Calculated properties

According to r²SCAN, La5In3 in I4/mcm, #140 has a μ0M of 0.047 T and a Fermi-level spin polarization of 26 %.

According to r²SCAN+rVV10, K4Np3PuS8 in R-3m has a μ0M of 0.46 T.

According to r²SCAN, α-Cr5Al8 has a μ0M of 0.11 T and a Fermi-level spin polarization of -19 %.

According to r²SCAN, TiMnPt2Ga2 in P-3m1, #164 has a μ0M of 0.35 T and a Fermi-level spin polarization of -16 %.

According to r²SCAN, YMn9Si2 in I4_1/amd, #141 has a μ0M of 0.26 T and a Fermi-level spin polarization of -4 %.

According to r²SCAN+rVV10, Tl4NpS4 in C2/m, #12 has a μ0M of 0.14 T.

According to r²SCAN+U, K2LiNiCl6 in R-3m has a μ0M of 0.050 T and a Fermi-level spin polarization of 100 %.

According to r²SCAN+U+rVV10, SnVBr4 in P2/m, #10 has a μ0M of 0.20 T.

At the r²SCAN level, ZrFe10B3 in Fm-3m, #225 shows a μ0M of 1.72 T and a Fermi-level spin polarization of -41 %.

At the r²SCAN level, Ni3Cu4 in I4/mmm, #139 shows a μ0M of 0.20 T and a Fermi-level spin polarization of -35 %.

According to r²SCAN, Fe7C3 in Pnma has a μ0M of 1.91 T and a Fermi-level spin polarization of -46 %.

According to r²SCAN, ScTa3Mn8 in Cm, #8 has a μ0M of 0.36 T and a Fermi-level spin polarization of 36 %.

According to r²SCAN+rVV10, La7GeP5 in Cmcm, #63 has a μ0M of 0.024 T and a Fermi-level spin polarization of -1 %.

At the r²SCAN level, MnFeNi14 in P4/mmm, #123 shows a μ0M of 1.12 T and a Fermi-level spin polarization of -72 %.

According to r²SCAN, Ca6Tc3O14 in P3, #143 has a μ0M of 0.038 T.

At the r²SCAN+rVV10 level, CsYbGaS3 in Cmcm shows a μ0M of 0.011 T and a Fermi-level spin polarization of -78 %.